DFT results

crystal & symmetry & case & method & remark & result \\
\hline
Sc$_{5}$C$_{2}$ & R-3m, no. 166 & - & r2SCAN & - & density 3.13 g/cm³; energy above competing phases 16 meV/atom; cohesive energy 5.53 eV/atom; states at Fermi level 0.54 per eV per atom \\
Co$_{2}$Pt$_{2}$Ni$_{3}$ & Cm, no. 8 & - & PBEsol & - & volume 11.9 Å³/atom \\
ScAgAu & I4mm, no. 107 & - & r2SCAN & metallic, and in good metals electrons carry most of the heat & electronic thermal conductivity by Wiedemann Franz at 300 K 73 W/(m K); bulk over shear modulus 2.48; longitudinal sound speed 4.10 km/s; transverse sound speed 2.10 km/s; mean sound speed 2.35 km/s; Debye temperature 265 K; minimum lattice thermal conductivity 0.66 W/(m K) \\
SrScPt2Zn2 & P-3m1 & - & r2SCAN & - & absorption of a small sphere in water (400 to 700 nm) 20 μm²/μm³; absorption of a small sphere in water (700 to 1350 nm) 5.7 μm²/μm³ \\
KHgMnBr5 & C2/c & - & HSE06 & - & calculated least direct gap 2.55 eV; calculated band gap with spin-orbit coupling 2.52 eV \\
BaMg2Pd2Ga2 & R-3m & - & r2SCAN & - & electrons per atom (filled shells, Ga 4p) 2.8; band centre from the Fermi level (filled shells, Ga 4p) -2.13 eV \\
Fe$_{2}$RuPt$_{8}$ & C2/m, no. 12 & - & r2SCAN & - & site moments (Fe) 3.47 μB; site moments (Ru) 1.82 μB \\
LaBiCu$_{2}$O$_{2}$Se$_{2}$ & P4mm, no. 99 & Cu vacancy (V$_\text{Cu}$), defect formation energy minimized over growth conditions & r²SCAN with HSE06 band edges & - & formation energy with Fermi level at valence band top (charge 0) 0.64 eV; formation energy with Fermi level at valence band top (charge -1) 0.65 eV \\
B2 CaCd & Pm-3m, no. 221 & - & r2SCAN & - & bulk modulus 35 GPa \\
Zr$_{2}$FeNi$_{9}$ & P4/mmm, no. 123 & - & MACE-MPA-0 (machine-learned potential) & - & lowest optical phonon at the zone centre (negative if imaginary) 97.74 cm⁻¹ \\
gallium(III) phosphide & - & Zn incorporated on the Ga sublattice (Zn$_\text{Ga}$), defect formation energy minimized over growth conditions & r²SCAN with HSE06 band edges & - & formation energy with Fermi level in mid gap -0.16 eV \\
Ca$_{7}$NbSi$_{2}$N$_{9}$ & P2$_{1}$/m, no. 11 & hole transport & HSE06 + SOC & - & Seebeck coefficient at 900 K (doping 1e+18 per cm³) 744 μV/K; Seebeck coefficient at 900 K (doping 1e+19 per cm³) 545 μV/K; Seebeck coefficient at 900 K (doping 1e+20 per cm³) 348 μV/K; Seebeck coefficient at 900 K (doping 1e+21 per cm³) 156 μV/K \\
ordered Sn$_{0.125}$Ge$_{0.875}$Te(01-15) surface & R3m, no. 160 & top layer 4 Te, then 3 Ge, from the bulk band edges & r²SCAN+rVV10 & - & surface electron affinity 4.04 eV \\
ThPtSn & F-43m & (100) surface, ending in half a plane of Pt over ThSn & r2SCAN & - & filled surface states above valence top 0.55 eV; empty surface states below conduction bottom 0.17 eV; tensile surface stress averaged over directions 0.4 N/m \\
Cu2HoGe2 & I4/mmm, no. 139 & - & r2SCAN & - & absorption of a small sphere in water (400 to 700 nm) 16 μm²/μm³; absorption of a small sphere in water (700 to 1350 nm) 5.4 μm²/μm³ \\
a-Si$_{4}$N$_{2}$O$_{5}$ & - & F incorporated on the N site (F$_\text{N}$), average over sites & HSE06 & this method failed its lab check in oxides; a learned potential made the glass; HSE06 spreads holes too much in silica & transition level above valence band (+2/0) 1.53 eV; transition level below conduction band (+2/0) 3.93 eV \\